{"formula": "tetragonal HfCoNiSi2", "sg": "#131", "xc": "MACE-MPA-0 (machine-learned potential)", "unit cell volume [Å³]": 135.7, "number of formula units Z": 2}
{"formula": "orthorhombic BaAg2AlSe4", "sg": "#23", "xc": "PET-MAD-S 1.6 (machine-learned potential)", "remark": "doubtful", "unit cell volume (Z = 2) [Å³]": 417.7}
{"formula": "monoclinic ZrMoS2Te2", "sg": "#8", "xc": "rVV10", "unit cell volume (12 atoms) [Å³]": 292.1}
{"formula": "orthorhombic bismuth tantalate", "sg": "#65", "xc": "PET-OMat-S (machine-learned potential)", "volume of the conventional unit cell (12 atoms) [Å³]": 174.6, "volume per atom [Å³]": 14.55}
{"formula": "cubic TaNiCo4", "sg": "#216", "xc": "GGA-PBEsol", "volume of the conventional unit cell [Å³]": 274.3, "number of atoms in the cell": 24}
{"formula": "monoclinic Pd5Au", "sg": "#12", "xc": "EAM (force field)", "unit-cell volume (Z = 2) [Å³]": 181.0}
{"formula": "GdUTe4", "sg": "Imm2", "xc": "r²SCAN", "unit cell volume (Z = 2) [Å³]": 378.8}
{"formula": "tetragonal CuZn2AlSe4", "sg": "#121", "xc": "r2SCAN+rVV10", "unit cell volume [Å³]": 350.6, "number of atoms in the cell": 16}